Simulation summary

Compound  Space group  Functional  Result
Mn₂₀Al₃C₆  C2, monoclinic  DFT-r2SCAN  cell volume 635.7 Å³; number of atoms in the cell 58
KNi4As3  P4/mmm  DFT-PBEsol  unit cell volume (Z = 1) 136.1 Å³